DFT results

Ir1 Pd1 Zr3 [Cmcm, No. 63] by r2SCAN -> elastic tensor component C<sub>11</sub> 221 GPa, elastic tensor component C<sub>12</sub> 122 GPa, elastic tensor component C<sub>13</sub> 134 GPa, elastic tensor component C<sub>22</sub> 165 GPa, elastic tensor component C<sub>23</sub> 125 GPa, elastic tensor component C<sub>33</sub> 220 GPa
F10 Sb1 V1 [P-1, No. 2] by r²SCAN+rVV10 -> elastic tensor component C<sub>45</sub> -0.4 GPa, elastic tensor component C<sub>46</sub> -1.4 GPa, elastic tensor component C<sub>56</sub> -1.1 GPa
Gd5 Lu3 O12 [I2<sub>1</sub>2<sub>1</sub>2<sub>1</sub>, No. 24] by r2SCAN -> elastic tensor component C<sub>44</sub> 70.2 GPa, elastic tensor component C<sub>55</sub> 70.5 GPa, elastic tensor component C<sub>66</sub> 71.4 GPa
C12H14CoN4O5Se2 [P-1] by r²SCAN+rVV10 -> elastic tensor component C<sub>44</sub> 3.6 GPa, elastic tensor component C<sub>55</sub> 4.0 GPa, elastic tensor component C<sub>66</sub> 4.1 GPa, elastic tensor component C<sub>14</sub> -0.4 GPa, elastic tensor component C<sub>15</sub> -1.8 GPa, elastic tensor component C<sub>16</sub> 1.1 GPa
Ge1 Mn3 S7 [P1, No. 1] by r²SCAN+rVV10 -> elastic tensor component C<sub>45</sub> -1.5 GPa, elastic tensor component C<sub>46</sub> -3.5 GPa, elastic tensor component C<sub>56</sub> -0.2 GPa
C<sub>6</sub>H<sub>12</sub>N<sub>2</sub>S<sub>2</sub> [P2<sub>1</sub>/c, No. 14] by r²SCAN+rVV10 -> elastic tensor component C<sub>11</sub> 20.4 GPa, elastic tensor component C<sub>12</sub> 11.6 GPa, elastic tensor component C<sub>13</sub> 12.4 GPa, elastic tensor component C<sub>22</sub> 20.6 GPa, elastic tensor component C<sub>23</sub> 6.7 GPa, elastic tensor component C<sub>33</sub> 32.5 GPa
Ag2 As1 Sb1 Se4 [Imma, No. 74] by r2SCAN -> elastic tensor component C<sub>11</sub> 97.9 GPa, elastic tensor component C<sub>12</sub> 57.2 GPa, elastic tensor component C<sub>13</sub> 43.8 GPa, elastic tensor component C<sub>22</sub> 93.7 GPa, elastic tensor component C<sub>23</sub> 49.2 GPa, elastic tensor component C<sub>33</sub> 111 GPa
Ba2 In1 Pd2 [C2/c, No. 15] by r2SCAN -> elastic tensor component C<sub>44</sub> 18.7 GPa, elastic tensor component C<sub>55</sub> 20.6 GPa, elastic tensor component C<sub>66</sub> 17.3 GPa, elastic tensor component C<sub>15</sub> -3.7 GPa, elastic tensor component C<sub>25</sub> 2.7 GPa, elastic tensor component C<sub>35</sub> -0.7 GPa
Pd1 Sr1 Zn3 [Cmcm, No. 63] by r2SCAN -> elastic tensor component C<sub>44</sub> 24.2 GPa, elastic tensor component C<sub>55</sub> 31.9 GPa, elastic tensor component C<sub>66</sub> 25.0 GPa
LaCu4 [I-4m2] by r2SCAN -> elastic tensor component C<sub>11</sub> 133 GPa, elastic tensor component C<sub>12</sub> 79.2 GPa, elastic tensor component C<sub>13</sub> 69.2 GPa, elastic tensor component C<sub>33</sub> 147 GPa, elastic tensor component C<sub>44</sub> 27.4 GPa, elastic tensor component C<sub>66</sub> 33.2 GPa
Sc8IrZn2 [C2/m] by r2SCAN -> elastic tensor component C<sub>44</sub> 52.0 GPa, elastic tensor component C<sub>55</sub> 14.0 GPa, elastic tensor component C<sub>66</sub> 49.4 GPa, elastic tensor component C<sub>15</sub> -3.1 GPa, elastic tensor component C<sub>25</sub> 1.6 GPa, elastic tensor component C<sub>35</sub> -0.7 GPa
Ag1 Cu1 Si1 Te4 Zn1 [I-4, No. 82] by r²SCAN+rVV10 and r²SCAN -> elastic tensor component C<sub>16</sub> -0.3 GPa
Ag1 Ca1 La1 S3 [Cmcm, No. 63] by r2SCAN -> elastic tensor component C<sub>11</sub> 118 GPa, elastic tensor component C<sub>12</sub> 33.8 GPa, elastic tensor component C<sub>13</sub> 26.7 GPa, elastic tensor component C<sub>22</sub> 76.0 GPa, elastic tensor component C<sub>23</sub> 30.1 GPa, elastic tensor component C<sub>33</sub> 78.1 GPa
C<sub>16</sub>H<sub>30</sub>Al<sub>2</sub>N<sub>2</sub>O<sub>2</sub> [P-1, No. 2] by r²SCAN+rVV10 -> elastic tensor component C<sub>45</sub> 0.9 GPa, elastic tensor component C<sub>46</sub> 0.4 GPa, elastic tensor component C<sub>56</sub> 3.1 GPa
TiTa5C4 [C2/m] by r2SCAN -> elastic tensor component C<sub>11</sub> 465 GPa, elastic tensor component C<sub>12</sub> 144 GPa, elastic tensor component C<sub>13</sub> 184 GPa, elastic tensor component C<sub>22</sub> 506 GPa, elastic tensor component C<sub>23</sub> 160 GPa, elastic tensor component C<sub>33</sub> 430 GPa
Ba1 Ge3 O9 Sr2 [P-1, No. 2] by r2SCAN -> elastic tensor component C<sub>24</sub> 3.3 GPa, elastic tensor component C<sub>25</sub> 0.5 GPa, elastic tensor component C<sub>26</sub> -3.6 GPa, elastic tensor component C<sub>34</sub> -0.5 GPa, elastic tensor component C<sub>35</sub> 8.3 GPa, elastic tensor component C<sub>36</sub> 0.6 GPa
Ga6 Mn1 Y1 [P4/mmm, No. 123] by r2SCAN -> elastic tensor component C<sub>11</sub> 141 GPa, elastic tensor component C<sub>12</sub> 43.1 GPa, elastic tensor component C<sub>13</sub> 53.2 GPa, elastic tensor component C<sub>33</sub> 139 GPa, elastic tensor component C<sub>44</sub> 48.5 GPa, elastic tensor component C<sub>66</sub> 50.4 GPa
C4 Hf1 Sc5 [C2/m, No. 12] by r2SCAN -> elastic tensor component C<sub>11</sub> 268 GPa, elastic tensor component C<sub>12</sub> 60.5 GPa, elastic tensor component C<sub>13</sub> 49.1 GPa, elastic tensor component C<sub>22</sub> 279 GPa, elastic tensor component C<sub>23</sub> 50.3 GPa, elastic tensor component C<sub>33</sub> 217 GPa
SrCoGe2O6 [C2/c] by r²SCAN+U -> elastic tensor component C<sub>44</sub> 49.9 GPa, elastic tensor component C<sub>55</sub> 49.9 GPa, elastic tensor component C<sub>66</sub> 58.4 GPa, elastic tensor component C<sub>15</sub> 11.1 GPa, elastic tensor component C<sub>25</sub> 6.0 GPa, elastic tensor component C<sub>35</sub> 6.8 GPa
Ba1 Mg2 Zn9 [R-3m, No. 166] by r2SCAN -> elastic tensor component C<sub>11</sub> 108 GPa, elastic tensor component C<sub>12</sub> 47.6 GPa, elastic tensor component C<sub>13</sub> 33.2 GPa, elastic tensor component C<sub>33</sub> 143 GPa, elastic tensor component C<sub>44</sub> 33.8 GPa, elastic tensor component C<sub>14</sub> 7.5 GPa
Ca1 O3 Zr1 [R-3, No. 148] by r2SCAN -> elastic tensor component C<sub>11</sub> 266 GPa, elastic tensor component C<sub>12</sub> 131 GPa, elastic tensor component C<sub>13</sub> 78.5 GPa, elastic tensor component C<sub>33</sub> 178 GPa, elastic tensor component C<sub>44</sub> 58.4 GPa, elastic tensor component C<sub>14</sub> 9.1 GPa
TaIrTe4 [Cm] by r²SCAN+rVV10 -> elastic tensor component C<sub>46</sub> -7.6 GPa
Ba2PtSn [P21/m] by r2SCAN (remark: elastically unstable) -> elastic tensor component C<sub>11</sub> 61.3 GPa, elastic tensor component C<sub>12</sub> 21.9 GPa, elastic tensor component C<sub>13</sub> 28.7 GPa, elastic tensor component C<sub>22</sub> 70.9 GPa, elastic tensor component C<sub>23</sub> 16.9 GPa, elastic tensor component C<sub>33</sub> 51.7 GPa
Ca2 Pd1 Si1 [P2<sub>1</sub>/m, No. 11] by r2SCAN -> elastic tensor component C<sub>11</sub> 88.9 GPa, elastic tensor component C<sub>12</sub> 42.1 GPa, elastic tensor component C<sub>13</sub> 31.9 GPa, elastic tensor component C<sub>22</sub> 95.3 GPa, elastic tensor component C<sub>23</sub> 24.6 GPa, elastic tensor component C<sub>33</sub> 76.1 GPa
Sc5 Te2 [Cmcm, No. 63] by r2SCAN -> elastic tensor component C<sub>44</sub> 32.4 GPa, elastic tensor component C<sub>55</sub> 66.3 GPa, elastic tensor component C<sub>66</sub> 32.0 GPa
MgZn2Ga8 [C2/m] by r2SCAN -> elastic tensor component C<sub>44</sub> 12.2 GPa, elastic tensor component C<sub>55</sub> 6.6 GPa, elastic tensor component C<sub>66</sub> 3.7 GPa, elastic tensor component C<sub>15</sub> -3.7 GPa, elastic tensor component C<sub>25</sub> 1.5 GPa, elastic tensor component C<sub>35</sub> -5.1 GPa
Ca1 Ga1 Rh1 Sr1 [R3m, No. 160] by r²SCAN+rVV10 -> elastic tensor component C<sub>11</sub> 70.3 GPa, elastic tensor component C<sub>12</sub> 46.2 GPa, elastic tensor component C<sub>13</sub> 15.6 GPa, elastic tensor component C<sub>33</sub> 31.2 GPa, elastic tensor component C<sub>44</sub> 6.7 GPa, elastic tensor component C<sub>14</sub> 2.5 GPa
NaSi [C2/c] by r2SCAN -> elastic tensor component C<sub>44</sub> 16.0 GPa, elastic tensor component C<sub>55</sub> 17.7 GPa, elastic tensor component C<sub>66</sub> 9.4 GPa, elastic tensor component C<sub>15</sub> 9.6 GPa, elastic tensor component C<sub>25</sub> 7.1 GPa, elastic tensor component C<sub>35</sub> -1.1 GPa
Ag3 La1 Zn2 [P6/mmm, No. 191] by r2SCAN -> elastic tensor component C<sub>11</sub> 124 GPa, elastic tensor component C<sub>12</sub> 58.9 GPa, elastic tensor component C<sub>13</sub> 66.8 GPa, elastic tensor component C<sub>33</sub> 125 GPa, elastic tensor component C<sub>44</sub> 36.5 GPa
C<sub>10</sub>H<sub>12</sub>N<sub>4</sub>OS [P-1, No. 2] by r²SCAN+rVV10 -> elastic tensor component C<sub>44</sub> 14.8 GPa, elastic tensor component C<sub>55</sub> 9.0 GPa, elastic tensor component C<sub>66</sub> 12.6 GPa, elastic tensor component C<sub>14</sub> 0.3 GPa, elastic tensor component C<sub>15</sub> -3.7 GPa, elastic tensor component C<sub>16</sub> 2.3 GPa
Ba1 Cu1 Ga3 [I4mm, No. 107] by r2SCAN -> elastic tensor component C<sub>11</sub> 107 GPa, elastic tensor component C<sub>12</sub> 21.6 GPa, elastic tensor component C<sub>13</sub> 45.4 GPa, elastic tensor component C<sub>33</sub> 85.6 GPa, elastic tensor component C<sub>44</sub> 48.0 GPa, elastic tensor component C<sub>66</sub> 29.5 GPa
H1 K3 O8 S2 [C2/c, No. 15] by r2SCAN -> elastic tensor component C<sub>11</sub> 50.5 GPa, elastic tensor component C<sub>12</sub> 14.5 GPa, elastic tensor component C<sub>13</sub> 18.3 GPa, elastic tensor component C<sub>22</sub> 48.0 GPa, elastic tensor component C<sub>23</sub> 23.4 GPa, elastic tensor component C<sub>33</sub> 54.7 GPa